Computed values

Bi2S3 (bismuth sulphide) (No. 167)
functional: SOGGA
cell volume (hexagonal axes): 806.1 Å³
number of formula units Z: 6
volume per atom: 26.87 Å³